Computed values

compound  space group  method  result
rhombohedral HfZn3  No. 166  r2SCAN meta-GGA  mean Bader charge (Hf) 1.39 e; mean Bader charge (Zn) -0.46 e
trigonal Rb3CmV2O8  No. 164  r2SCAN meta-GGA  mean Bader charge (Rb) 0.87 e; mean Bader charge (Cm) 2.19 e; mean Bader charge (V) 2.23 e; mean Bader charge (O) -1.16 e
Sr2Pd4CuP3  P-4m2  r2SCAN meta-GGA  mean Bader charge (Sr) 1.41 e; mean Bader charge (Pd) -0.34 e; mean Bader charge (Cu) 0.08 e; mean Bader charge (P) -0.51 e
rhombohedral Sc3Se2  No. 166  r2SCAN meta-GGA  mean Bader charge (Sc) 1.03 e; mean Bader charge (Se) -1.55 e
AcScWO6  P-31c  r2SCAN meta-GGA  mean Bader charge (Sc) 2.10 e; mean Bader charge (Ac) 2.43 e; mean Bader charge (W) 3.15 e; mean Bader charge (O) -1.28 e
hexagonal Sc3CoSn  No. 194  r2SCAN meta-GGA  mean Bader charge (Sc) 1.34 e; mean Bader charge (Co) -1.84 e; mean Bader charge (Sn) -2.17 e
orthorhombic HfZr3Ni2  No. 42  r2SCAN meta-GGA  mean Bader charge (Hf) 0.63 e; mean Bader charge (Zr) 0.78 e; mean Bader charge (Ni) -1.49 e
scheelite LiErF4  -  r2SCAN meta-GGA  mean Bader charge (Li) 0.92 e; mean Bader charge (Er) 2.38 e; mean Bader charge (F) -0.82 e
monoclinic CsSb2F7  No. 15  r2SCAN meta-GGA  mean Bader charge (Cs) 0.95 e; mean Bader charge (Sb) 2.21 e; mean Bader charge (F) -0.77 e
trigonal KGaBiH  No. 156  r2SCAN+rVV10  mean Bader charge (K) 0.79 e; mean Bader charge (Ga) 0.34 e; mean Bader charge (Bi) -0.62 e; mean Bader charge (H) -0.51 e
monoclinic Mg2Pd2Al  No. 15  r2SCAN meta-GGA  mean Bader charge (Mg) 1.56 e; mean Bader charge (Pd) -2.20 e; mean Bader charge (Al) 1.28 e
hexagonal MgMnAl9  No. 194  r2SCAN meta-GGA  mean Bader charge (Mg) 1.39 e; mean Bader charge (Mn) -4.18 e; mean Bader charge (Al) 0.31 e
hexagonal HoNiIn  No. 189  r2SCAN meta-GGA  mean Bader charge (Ho) 1.48 e; mean Bader charge (Ni) -1.09 e; mean Bader charge (In) -0.38 e
trigonal Y3Pt2  No. 164  r2SCAN meta-GGA  mean Bader charge (Y) 1.64 e; mean Bader charge (Pt) -2.46 e
SrNp4O12  C2/m  r2SCAN+U  mean Bader charge (Sr) 1.65 e; mean Bader charge (Np) 2.83 e; mean Bader charge (O) -1.08 e
cubic Nb6PtSb  No. 200  r2SCAN meta-GGA  mean Bader charge (Nb) 0.53 e; mean Bader charge (Pt) -1.99 e; mean Bader charge (Sb) -1.20 e